Calculated properties

According to hybrid DFT (HSE06), KNa2TlBr2Cl2 (P2/m) has a highest phonon frequency at q = 0 for the cell used in the calculation of 176.5 1/cm and a mixing enthalpy with respect to P2/m KNa2TlCl4 and P2/m KNa2TlBr4 of 10.41 meV atom⁻¹.
According to PET-OMAD-S (machine-learned potential), In5GaAl2O12 (P1) ((100) in-plane biaxial strain of +3%) has an atomic volume of 11.9 Å³ per atom.
At the hybrid DFT (HSE06) level, MnNb2S6 (C2/m) shows a calculated Eg of 0.10 eV.
According to r²SCAN+rVV10, the Ga(010)/FeSi-structured CoSi(110) interface has a work of interfacial separation per unit area of 2.32 J/m^2, a Wad (capped at 2γ_metal) of 2.32 J/m^2, an equilibrium contact angle of 41 deg and an interface spacing of 1.31 Å.